Computed values

## PbPdTi (F-43m)
GGA-PBEsol results
unit cell volume (Z = 4): 241.6 Å³
volume per atom: 20.13 Å³

## Cd4HfO8Sn (P2/m)
MACE-MPA-0 (machine-learned potential) results
unit cell volume: 186.0 Å³
number of formula units Z: 1

## AlCsTe4Zn2 (P3221)
HSE06+D3 results
unit cell volume (24 atoms): 743.5 Å³

## AlGaNSb (Pmm2)
GGA-PBEsol results
unit cell volume (4 atoms): 72.67 Å³
volume per atom: 18.17 Å³

## IrLaRh (Imma)
GGA-PBEsol results
unit cell volume: 220.3 Å³
number of formula units Z: 4

## rock salt tin telluride (Fm-3m)
GGA-PBEsol results
unit cell volume: 247.4 Å³
number of atoms in the cell: 8

## B2Fe5Si (I4/mcm)
SevenNet-l3i5 (machine-learned potential) results
unit cell volume: 313.2 Å³
number of atoms in the cell: 32

## BaO6Ru2Sr (Fm-3m)
SevenNet-0 (machine-learned potential) results
unit cell volume: 521.7 Å³
number of formula units Z: 4
volume per atom: 13.04 Å³

## O6SeSr2Zn (Fm-3m)
MACE-MPA-0+D3(BJ) (machine-learned potential) results
unit cell volume (Z = 4): 476.6 Å³
volume per atom: 11.91 Å³

## Ni3PdAg (C2/c)
EAM (force field) results
unit cell volume: 267.3 Å³
number of atoms in the cell: 20

## Cr5Ti (C2/m)
OFR2 results
unit cell volume (Z = 2): 141.1 Å³

## Al3Co4Fe (P4/mmm)
GGA-PBEsol results
unit cell volume (8 atoms): 89.84 Å³

## Al12Co (Im-3)
EAM (force field) results
unit cell volume (Z = 2): 428.5 Å³
volume per atom: 16.48 Å³

## NiPdSi2 (P21/m)
GGA-PBE results
unit cell volume (8 atoms): 109.5 Å³

## Os2SnTi (Fm-3m)
r²SCAN results
unit cell volume (16 atoms): 248.7 Å³

## C40 tantalum digermanide
PET-MAD-S 1.6 (machine-learned potential) results
unit cell volume (9 atoms): 143.3 Å³

## O3TlY (R32)
r2SCAN+D3(BJ) results
unit cell volume (hexagonal axes, Z = 6): 434.2 Å³

## W2Pt4Ni3 (C2/m)
GGA-PBEsol results
unit cell volume: 243.5 Å³
number of formula units Z: 2

## HfSi8Ti2Zr (Amm2)
PET-MAD-S 1.6 (machine-learned potential) results
unit cell volume: 366.6 Å³
number of formula units Z: 2

## ZrO2 (P42/nmc)
SevenNet-0 (machine-learned potential) results
unit cell volume (6 atoms): 70.51 Å³

## Al2B2GaN5 (Cm)
SevenNet-l3i5 (machine-learned potential) results
unit cell volume: 176.3 Å³
number of atoms in the cell: 20

## Au2BiInSn (C2/m)
GGA-PBEsol results
unit cell volume (20 atoms): 491.6 Å³

## In2N5Sc2Y (R3m)
SevenNet-l3i5+D3(BJ) (machine-learned potential) results
unit cell volume (hexagonal axes): 375.8 Å³
number of atoms in the cell: 30

## Cs2Na2NiPdSe4 (Pmm2)
GGA-PBEsol results
unit cell volume: 274.6 Å³
number of formula units Z: 1
volume per atom: 27.46 Å³